Calculated properties

We ran GGA-PBE on rock-salt tin carbide and found that its cell volume V (8 atoms) is 110.6 Å³.

We ran PET-OMat-S (machine-learned potential) on Si5CSn4 (No. 160) and found that its cell volume V (hexagonal axes, Z = 3) is 721.0 Å³.

When In3Se (No. 44) is calculated with SevenNet-0 (machine-learned potential) (remark: doubtful: it relaxed to a cell whose proportions differ from the given one's by over 8%), the cell volume V is 226.9 Å³ and the number of formula units Z is 2.

When Zn4STe3 (No. 38) is calculated with GGA-PBEsol, the cell volume V (16 atoms) is 410.5 Å³.